We ran r2SCAN+DMFT at 600 K with a fixed double counting on Co<sub>15</sub>Fe<sub>2</sub>La<sub>2</sub> (R-3m) and found that its magnetic-ion PDOS normalized to the total DOS at the poorer DMFT gap edge (0 when the gap is absent or determined by a wide band) is 0.00 %.